First-principles data

r2SCAN gives Ba7In3O2(021) surface in #65 a surface formation energy of 0.50 J m-2.
WC predicts that RbKPdBr4 in Pmmm has a theoretical VBM–CBM gap of 1.22 eV.
r2SCAN gives ordered PtSe0.25S0.75 in #115 a temperature derivative of the valence band maximum energy at room temperature without thermal expansion of 0.04 meV/K, a zero-point renormalization of the valence band maximum at fixed lattice parameters of 8 meV and a valence band edge shift at room temperature (fixed lattice) of 17 meV.
PET-OMat-S (machine-learned potential) gives VMoSi4 in #12 an isotropic shear modulus μ (Hill approximation) of 144.5 GPa, a modulus of elasticity (Hill average) of 344.2 GPa, a polycrystalline Poisson's ratio ν (Hill average) of 0.191, a longitudinal acoustic velocity (polycrystalline average) of 8.354 km/s, a vt (polycrystal) of 5.162 km/s and an elastic-constant Debye temperature TD of 716.7 K.
r2SCAN gives ordered Mg4.5Hg0.5Al2Se8 in #164 a magnetization M of 0.00 Bohr magnetons per atom.
PBEsol gives CaCo2SiSb in #107 a formation energy from the elements of -0.52 eV/atom.
r2SCAN gives CaMg2TeO6 in #146 a 298 K rms displacement ⟨u_c²⟩^(1/2) of oxygen atoms of 0.081 angstrom and a u_rms,⊥c(O, 298 K) of 0.077 angstrom.
r²SCAN+rVV10 predicts that ordered Rb0.5K0.5Hg0.5Zn0.5As in #156 has a real part of the dielectric function at 633 nm of 8.9 and an imaginary dielectric function ε2(633 nm) of 3.6.
r²SCAN+rVV10 gives ordered PtTe1.5S0.5 in #12 a g(EF) of 0.20 per eV per atom.
r2SCAN predicts that Ba2Sn3O8 in #12 (at 600 K) has a lattice thermal conductivity (kL) of 3.3 W m⁻¹ K⁻¹, a lattice thermal conductivity without isotope scattering of 3.3 W m⁻¹ K⁻¹, a lattice thermal conductivity at a grain size of 100 nm of 2.4 W m⁻¹ K⁻¹, a lattice thermal diffusivity of 1.4 mm²/s, a volumetric specific heat at constant volume of 2.40 MJ/(m³ K) and a mode-heat-capacity-weighted average anharmonic linewidth as a percentage of frequency of 3.9.
HSE06 predicts that Li2Cr2PaO7 in Cm has a largest absolute integrated magnetization in any Cr atomic sphere of 2.37 Bohr magnetons.
r²SCAN with HSE06 band edges gives Mg on Er's site in Er3CuSnS7 in P63 (remark: further charges may be stable) an emission FWHM at room temperature for electron capture in charge state 0 of 0.34 eV.
GAM gives NbRh2 in #65 a DOS near EF (about ±0.2 eV) of 0.690 states/eV per atom.
r²SCAN+rVV10 gives I4/mcm Mo5Si3(110) on F-43m AlP(110) (remark: this method failed a lab check: work of separation) a work of separation per unit area of 2.26 J m-2.
r2SCAN gives Sr2PdAl2 in #15 a shear modulus of 20.9 GPa, a Young's modulus of 53.8 GPa, a Poisson's ratio of 0.29, a theoretical density of 4.11 g/cm3, a bulk modulus under hydrostatic loading of 41.2 GPa and a Ranganathan–Ostoja-Starzewski anisotropy index of 1.2.
HSE06+D3 gives Sm2Mg2NiCuBi4 in #156 a volume per atom of 27.1 Å³/atom.